Simulation summary

YGa2Bi [P4/mmm] by r²SCAN → energy above hull 166 meV/atom, cohesive energy 3.44 eV/atom, states at Fermi level 0.27 per eV per atom, unenhanced Sommerfeld coefficient 2.60 mJ/(mol K²), density 7.86 g/cm³, formation energy with spin-orbit coupling -0.401 eV/atom
CaSnGe [Cmcm] by r²SCAN → energy above hull 104 meV/atom, cohesive energy 3.52 eV/atom, states at Fermi level 0.41 per eV per atom, unenhanced Sommerfeld coefficient 2.91 mJ/(mol K²), density 5.02 g/cm³, formation energy with spin-orbit coupling -0.450 eV/atom